DFT results

| Formula | Space group | Theory | Remark | Result |
|---|---|---|---|---|
| amorphous 68.8SiO2–27.1MgO–4.2La2O3 (mol%) | - | r²SCAN+rVV10 | a learned potential made the glass; this method failed its lab check; its conductivities tend to be low | AF thermal conductivity at 100 K 0.422 W m-1 K-1; AF thermal conductivity at 150 K 0.595 W m-1 K-1; AF thermal conductivity at 200 K 0.716 W m-1 K-1; AF thermal conductivity at 250 K 0.802 W m-1 K-1; AF thermal conductivity at 400 K 0.950 W m-1 K-1; AF thermal conductivity at 500 K 1.00 W m-1 K-1 |
| tetragonal Sc6RuAl | I4/mmm | r2SCAN | - | average QTAIM atomic volume of Sc 18.4 Å³; average QTAIM atomic volume of Ru 32.9 Å³; average QTAIM atomic volume of Al 27.6 Å³ |